Within r2SCAN+rVV10, BaSrTe4 (space group P4/nbm) is found to have a unit cell volume (12 atoms) of 437.8 Å³ and a volume per atom of 36.48 Å³.
tetragonal La2Co (space group I4/mcm) was studied in r2SCAN, where its unit-cell volume equals 336.1 Å³, its number of atoms in the cell equals 12 and its volume per atom equals 28.01 Å³.
Within OFR2, rhombohedral LuScP2 (space group R-3m) is found to have a unit cell volume (hexagonal axes) of 233.9 Å³ and a number of formula units Z of 3.
Within BLYP, tetragonal MoSiAs (space group P4/nmm) is found to have a conventional cell volume of 99.34 Å³ and a number of formula units Z of 2.
Within r2SCAN, tetragonal hafnium diselenide (space group P4_2/mnm) is found to have a unit cell volume of 156.0 Å³, a number of formula units Z of 2 and a volume per atom of 26.00 Å³.
Within PBEsol, face-centered cubic cobalt is found to have a unit cell volume of 41.88 Å³ and a number of atoms in the cell of 4.
tetragonal Zr4TaN4 (space group I4/m) was studied in r2SCAN, where its unit cell volume equals 233.2 Å³ and its number of atoms in the cell equals 18.
Within r2SCAN, hexagonal ZrMnC (space group P-62m) is found to have a conventional cell volume of 110.4 Å³, a number of atoms in the cell of 9 and a volume per atom of 12.27 Å³.
Within r2SCAN, hexagonal Sc8CuIn3 (space group P6_3mc) is found to have a unit cell volume of 533.5 Å³ and a number of atoms in the cell of 24.
Within r2SCAN, cubic SrPb2TeO6 (space group Fm-3m) is found to have a cell volume (Z = 4) of 610.2 Å³.
orthorhombic CsBi2CuS4 (space group Cmc2_1) was studied in r2SCAN+rVV10, where its cell volume V (Z = 4) equals 827.5 Å³.
Within PET-OMAD-S+D3(BJ) (machine-learned potential), orthorhombic BaSeBr (space group Immm) is found to have a unit cell volume (Z = 4) of 401.1 Å³.
CuSc2TaN4 (space group C2/m) was studied in r2SCAN, where its volume of the unit cell equals 390.4 Å³ and its number of formula units Z equals 4.
tetragonal NaAlSe2 (space group I-42d) was studied in PBEsol, where its volume of the conventional unit cell equals 413.5 Å³, its number of atoms in the cell equals 16 and its volume per atom equals 25.84 Å³.
Within PBE+U, rhombohedral Na4CrNi3O8 (space group R-3m) is found to have a cell volume (hexagonal axes, Z = 3) of 496.8 Å³.
Within PBEsol, tetragonal Pb2SeTe (space group P4/mmm) is found to have a volume of the unit cell of 123.7 Å³, a number of formula units Z of 1 and a volume per atom of 30.94 Å³.